crystal & space group & case & functional & remark & result \\
\hline
Co$_2$Fe$_4$MnPd & No. 123 & - & r2SCAN & - & ΔE$_f$ -0.03 eV/atom \\
Au$_3$Ga$_7$Yb & No. 167 & - & r2SCAN & - & ε″ (interband, 3 eV) 16; ε″ (interband, 5 eV) 5.6 \\
CoTe2O5 & Pnma & - & r2SCAN+U & - & maximum altermagnetic splitting ΔE$_{max}$ 0.11 eV; mean altermagnetic band splitting 0.013 eV; energy of the lowest non-altermagnetic order relative to the lowest altermagnetic order 1.1 meV per magnetic atom \\
In2Te2S & C2/m & - & r2SCAN+rVV10 & has imaginary modes & wavenumber of the most imaginary phonon mode -31 cm-1; upper limit of the phonon spectrum 376 cm-1 \\
beta-Zn2P2O7 & C2/m & - & PBEsol & - & frequency of the lowest Γ-point optical mode (negative values denote imaginary frequencies) 73.51 cm-1 \\
PdSrZn$_2$ & No. 160 & - & r2SCAN & - & ΔE$_f$ -0.48 eV/atom \\
Sc2TaNbGe2 & P-4m2 & - & PBEsol & doubtful: the cell is unstable against strain in DFT & c$_{11}$ 112.5 GPa; c$_{12}$ 180.2 GPa; c$_{13}$ 74.60 GPa; c$_{33}$ 248.7 GPa; c$_{44}$ 65.78 GPa \\
HfS$_6$Ti$_2$ & No. 162 & - & r2SCAN+rVV10 & without LO-TO splitting & highest optical phonon frequency at Γ 356 cm-1 \\
chalcopyrite As$_2$MgSi & - & Se incorporated on the Si sublattice (SeSi), 1 in every 8 substituted & LDA & doubtful: it includes the strain energy of another functional's geometry & substitution energy 1.93 eV \\
CoGaMn (100) surface & No. 107 & slab thickness = 5.9 Å & HSE06 & doubtful: it includes the strain energy of another functional's geometry & γ$_{surf}$ 1.77 J m-2 \\
GdIrO$_6$Rb$_2$ & No. 225 & - & r2SCAN & - & largest magnetic moment from the spin density integrated over an atomic sphere 6.84 Bohr magnetons \\
AgInS$_2$ & No. 156 & - & r2SCAN+rVV10 & - & ε″ (interband, 0.5 eV) 5.1; ε″ (interband, 0.75 eV) 3.3; ε″ (interband, 1 eV) 1.5; ε″ (interband, 1.25 eV) 1.3; ε″ (interband, 1.5 eV) 1.4; ε″ (interband, 2 eV) 1.5 \\
P63/mmc Na3P(0001) on R-3c Al2O3(0001) & - & - & r2SCAN+rVV10 & - & work of separation 2.37 J m-2; shortest nearest-neighbour distance across the interface 2.27 Å; interfacial dipole -2.14 eV \\
Mn2FeIr2CoAlGa & P-4m2 & 2 + 2 superlattice & HSE06 & - & highest spin moment of any atom 4.005 Bohr magnetons \\
BaGe$_3$Sr & No. 65 & - & r2SCAN & - & average interband ε₂ between 800 and 2500 nm 11 \\
EuO$_8$Rb$_3$V$_2$ & No. 164 & - & r2SCAN & - & μ_0M_s 0.28 T \\